Simulation summary

crystal & symmetry & functional & result \\
\hline
V$_5$Cr & Cmmm, No. 65 & r2SCAN & net moment 0.20 μB/atom \\
SbB3O6 & C2 & r2SCAN & band gap's slope at 300 K (by vibrations at a fixed lattice) -1.20 meV/K; band gap's zero point shift (by vibrations at a fixed lattice) -600 meV; band gap's shift at 300 K (by vibrations at a fixed lattice) -844 meV \\
SnGe$_2$SiO$_8$ & Cmmm, No. 65 & r2SCAN & lattice constant a 6.215 Å; lattice constant b 6.332 Å; lattice constant c 5.834 Å; density 6.077 g/cm³; mean distance to the nearest neighbour 1.855 Å \\
Sc$_2$Mg$_2$Ni$_3$ & R$\bar{3}$m, No. 166 & r2SCAN & quadrupole coupling size (Mg) 6.94 MHz; highest NQR line (Mg) 2.08 MHz \\
HfZr$_2$N$_3$ & Immm, No. 71 & r2SCAN & elastic constant (C11) 473 GPa; elastic constant (C12) 120 GPa; elastic constant (C13) 212 GPa; elastic constant (C22) 575 GPa; elastic constant (C23) 121 GPa; elastic constant (C33) 467 GPa \\
CsAgB$_2$Br$_8$ & P$\bar{3}$, No. 147 & r2SCAN+rVV10 & field gradient Vzz (Cs) 2.10 ×10²¹ V/m²; field gradient's asymmetry (Cs) 0.00; quadrupole coupling size (Cs) 0.174 MHz; highest NQR line (Cs) 0.037 MHz; field gradient Vzz (Ag) -0.72 ×10²¹ V/m²; field gradient's asymmetry (Ag) 0.00 \\
Al$_{2}$Pd$_{5}$U & I4/mmm, #139 & r2SCAN & electrons per atom (filled shells, U 6d) 2.5; band centre from the Fermi level (filled shells, U 6d) -3.30 eV; electrons per atom (filled shells, U 5f) 3.0; band centre from the Fermi level (filled shells, U 5f) -0.61 eV; electrons per atom (filled shells, Pd 4d) 9.3; band centre from the Fermi level (filled shells, Pd 4d) -3.67 eV \\
Sr2CdWO6 & P21/c & r2SCAN & mean electron mass 2.10 m_e \\